{"compound": "As2AtCs5", "space_group": "No. 140", "method": "r²SCAN+rVV10", "volume of the unit cell [Å³]": 1503, "number of formula units Z": 4, "volume per atom [Å³]": 46.97}
{"compound": "HfOS (hafnium oxysulfide)", "space_group": "No. 129", "method": "DFT-r2SCAN", "volume of the unit cell (6 atoms) [Å³]": 80.07}
{"compound": "GdSbTe", "space_group": "No. 129", "method": "DFT-r2SCAN", "volume of the unit cell (6 atoms) [Å³]": 172.7, "volume per atom [Å³]": 28.78}
{"compound": "Cu5ScY4", "space_group": "No. 123", "method": "DFT-r2SCAN", "volume of the unit cell (10 atoms) [Å³]": 199.7, "volume per atom [Å³]": 19.97}
{"compound": "ZnTlN3O6", "space_group": "R3", "method": "DFT-PBEsol", "volume of the unit cell (hexagonal axes, 33 atoms) [Å³]": 406.1, "volume per atom [Å³]": 12.31}
{"compound": "Ti2O (dititanium oxide)", "space_group": "No. 146", "method": "DFT-r2SCAN", "volume of the unit cell (hexagonal axes, Z = 18) [Å³]": 655.6, "volume per atom [Å³]": 12.14}
{"compound": "CaMgH4", "space_group": "P21/m", "method": "DFT-PBE", "volume of the unit cell (12 atoms) [Å³]": 128.6, "volume per atom [Å³]": 10.72}
{"compound": "YTe (yttrium monotelluride)", "space_group": "No. 194", "method": "PET-OMAD-S (machine-learned potential)", "volume of the unit cell [Å³]": 224.4, "number of formula units Z": 4}